Simulation summary

SrBi2O6 in P63/mcm was studied in r2SCAN, where its mean phonon frequency (Sr) equals 120 cm-1, its mean phonon frequency (Bi) equals 153 cm-1 and its mean phonon frequency (O) equals 400 cm-1.
Within r²SCAN+rVV10, rhombohedral Sc3In3HfSe8 in No. 166 is found to have a mean phonon frequency (Sc) of 197 cm-1, a mean phonon frequency (In) of 53 cm-1, a mean phonon frequency (Hf) of 104 cm-1 and a mean phonon frequency (Se) of 136 cm-1.
orthorhombic BaHo2CuO5 in No. 62 was studied in r2SCAN, where its mean phonon frequency (Ba) equals 102 cm-1, its mean phonon frequency (Ho) equals 146 cm-1, its mean phonon frequency (Cu) equals 219 cm-1 and its mean phonon frequency (O) equals 384 cm-1.
Eu2BrClF2 in P4mm was studied in r2SCAN, where its mean phonon frequency (Eu) equals 96 cm-1, its mean phonon frequency (Br) equals 109 cm-1, its mean phonon frequency (Cl) equals 144 cm-1 and its mean phonon frequency (F) equals 252 cm-1.
euclase (BeAlSiO4(OH)) was studied in r2SCAN, where its mean phonon frequency (Be) equals 677 cm-1, its mean phonon frequency (Al) equals 425 cm-1, its mean phonon frequency (H) equals 1689 cm-1, its mean phonon frequency (Si) equals 601 cm-1 and its mean phonon frequency (O) equals 546 cm-1.
Within r2SCAN, SrMgSn in Pnma is found to have a mean phonon frequency of 131 cm-1, a Debye temperature of the mean phonon frequency of 251 K, a widest phonon gap of 36 cm-1, a zero point energy of 24.3 meV/atom and an isochoric specific heat at 298 K of 0.312 J/(g K).
tetragonal SmMnSbO in No. 129 was studied in r2SCAN, where its mean phonon frequency (Sm) equals 123 cm-1, its mean phonon frequency (Mn) equals 167 cm-1, its mean phonon frequency (Sb) equals 115 cm-1 and its mean phonon frequency (O) equals 388 cm-1.
Within r²SCAN+rVV10, BaSn3S6 in P21/m is found to have a mean phonon frequency (Ba) of 92 cm-1, a mean phonon frequency (Sn) of 115 cm-1 and a mean phonon frequency (S) of 218 cm-1.
stannite Cu2CdGeSe4 was studied in r2SCAN, where its mean phonon frequency (Cu) equals 116 cm-1, its mean phonon frequency (Cd) equals 96 cm-1, its mean phonon frequency (Ge) equals 190 cm-1 and its mean phonon frequency (Se) equals 155 cm-1.
Within r2SCAN, LiNbO3-type PbZnO3 in No. 161 is found to have a mean phonon frequency of 296 cm-1, a Debye temperature of the mean phonon frequency of 569 K, a widest phonon gap of 0 cm-1, a zero point energy of 55.1 meV/atom and an isochoric specific heat at 298 K of 0.320 J/(g K).
orthorhombic CaSnO3 in No. 62 was studied in r2SCAN, where its mean phonon frequency (Ca) equals 216 cm-1, its mean phonon frequency (Sn) equals 218 cm-1 and its mean phonon frequency (O) equals 418 cm-1.
Within r2SCAN, monoclinic Sr2GeO4 in No. 14 is found to have a mean phonon frequency (Sr) of 137 cm-1, a mean phonon frequency (Ge) of 303 cm-1 and a mean phonon frequency (O) of 404 cm-1.